[r2SCAN and r2SCAN+rVV10] Sr4BiNTe [I4mm] (remark: signs depend on the cell's orientation): Pockels coefficient (r13) = 2.83 pm/V, Pockels coefficient (r33) = 0.51 pm/V, Pockels coefficient (r51) = 0.28 pm/V